Computed values

Ti<sub>3</sub>PtO in No. 63
functional: r²SCAN
electrons per atom (filled shells, Ti 3d): 2.8
band centre from the Fermi level (filled shells, Ti 3d): -2.16 eV
electrons per atom (filled shells, Pt 5d): 8.8
band centre from the Fermi level (filled shells, Pt 5d): -4.39 eV
electrons per atom (filled shells, O 2p): 4.9
band centre from the Fermi level (filled shells, O 2p): -7.73 eV

NiNb<sub>2</sub>O<sub>6</sub> in No. 136
functional: r²SCAN
density: 5.58 g/cm³
energy above competing phases: 29 meV/atom
cohesive energy: 6.36 eV/atom

K<sub>4</sub>Br<sub>2</sub>ClF in No. 74
functional: r2SCAN+rVV10
mean electron mass: 0.45 electron masses

RbNiUTe3 in P21/m
functional: r2SCAN+rVV10
energy of formation: -0.8 eV per atom

MgAl<sub>2</sub>O<sub>4</sub> in No. 156
functional: r²SCAN
electronic permittivity: 2.92
ionic permittivity: 5.16
refractive index: 1.71
birefringence: 0.002
reflectance below the gap: 0.068
electronic polarisability: 6.14 Å³ per formula unit
measured: MgAl2O4 (Fd-3m): electronic permittivity = 3 (from n squared), refractive index = 1.72 (mean index)

La<sub>4</sub>AsO<sub>2</sub> in No. 166
functional: r2SCAN+rVV10
density: 5.71 g/cm³
energy above competing phases: 125 meV/atom
cohesive energy: 5.86 eV/atom
states at Fermi level: 0.52 per eV per atom

film of V<sub>2</sub>AlC(0001) on PbS(100), lattice match 3
functional: r2SCAN+rVV10
remark: this method failed a lab check: work of separation
work of separation: 3.10 J/m²

ZnTiF6 in R-3
functional: r²SCAN
hole Frohlich coupling: 7.92
mean longitudinal polar phonon: 60 meV

amorphous Si67B21Al12 oxide
functional: r²SCAN
remark: a learned potential made the glass
static dielectric constant: 4.086

ordered Mg<sub>0.2</sub>Cd<sub>0.8</sub>BeSe<sub>1.5</sub>S<sub>0.5</sub> in No. 7
functional: HSE06
calculated least direct gap: 3.14 eV
calculated band gap with spin-orbit coupling: 3.04 eV

Sc<sub>3</sub>Hf<sub>2</sub>TaN<sub>6</sub> in No. 12
functional: r²SCAN
resistivity times mean free path along worst axis: 12.9 ×10⁻¹⁶ Ω m²

Co<sub>2</sub>(TeO<sub>3</sub>)Cl<sub>2</sub> in No. 11, at 300 K
functional: r2SCAN+U+rVV10
median speed (heat carriers along the worst direction): 1.4 km/s
median lifetime (heat carriers along the worst direction): 12 ps

SrAg2SiSe4 in I222
functional: r2SCAN + spin-orbit coupling
valence spin splitting: 0.00 meV
conduction spin splitting: 0.00 meV
conduction spin splitting coefficient α: 0.07 eV Å

Sc<sub>6</sub>Os<sub>7</sub>Al<sub>16</sub> in No. 225, 189Os Mössbauer parameters
functional: r²SCAN
mean isomer shift against a source of ¹⁸⁹Ir: -0.52 mm/s

AuGaBrI<sub>3</sub> in No. 1, 2D sheet, 1 layer
functional: rev-vdW-DF2
remark: doubtful
hole mass (harmonic mean over directions): 1.072 m_e

KBa<sub>2</sub>Zn<sub>3</sub>F<sub>12</sub> in No. 166
functional: r²SCAN
magnetisation: 0.044 T
spin polarisation at Fermi level: -100 %

HfFeMg<sub>4</sub> in No. 216
functional: mBEEF
remark: not the ground state
calculated band gap: 0.0 eV

TiVGeN in P-3m1
functional: r²SCAN
calculated band gap: 0.0 eV

ordered MgSnAs<sub>0.5</sub>P<sub>1.5</sub> in No. 5
functional: r2SCAN+rVV10
energy of formation: -0.4 eV per atom

Ca2Ge in Pnma, (101) surface, ending in CaGe over Ca, from the bulk band edges
functional: r²SCAN
surface electron affinity: 2.5 eV

Ca<sub>3</sub>Pd<sub>7</sub>Si<sub>4</sub> in No. 12
functional: r²SCAN
nearest neighbours (Pd–Si): 2.40 Å
nearest neighbours (Ca–Pd): 2.94 Å
nearest neighbours (Ca–Si): 2.96 Å

SrLaMgTaO<sub>6</sub> in No. 7, calcium-for-lanthanum substitution (Ca<sub>La</sub>), in the growth that favours it most
functional: r2SCAN with HSE06 band edges
formation energy with Fermi level at valence band top (charge -1): 2.55 eV

Na<sub>6</sub>CoSe<sub>4</sub> in No. 186
functional: r²SCAN
net moment: 0.0 μB per atom

ordered Ga<sub>0.2</sub>Al<sub>0.8</sub>As in No. 119, +2% uniaxial strain along [110]
functional: vdW-DF
calculated smallest direct gap: 1.607 eV